Calculated properties

CuAl2CrTi2S8 (Cm, #8)
functional: r²SCAN+U and HSE06
C44: 36.1 GPa
C55: 40.7 GPa
C66: 41.5 GPa
C15: -9.8 GPa
C25: 8.2 GPa
C35: -0.7 GPa

Ta6Rh5Pt (Immm, #71)
functional: DFT-r2SCAN
ωp: 6.49 eV
RMS Fermi velocity: 6.06 ×10⁵ m/s
interconnect figure of merit ρλ: 7.51 ×10⁻¹⁶ Ω m²
ωp,min: 6.33 eV
plasma frequency along the direction where it is highest: 6.73 eV
resistivity scaling figure of merit ρλ for the best axis: 7.03 ×10⁻¹⁶ Ω m²

Ge3S2Se (Immm)
functional: MS1
enthalpy of formation: -0.12 eV/atom

BaBeSiO4 (Cm)
functional: DFT-r2SCAN
⟨q_Bader⟩(Ba): 1.65 e
⟨q_Bader⟩(Be): 1.77 e
⟨q_Bader⟩(Si): 3.33 e
⟨q_Bader⟩(O): -1.69 e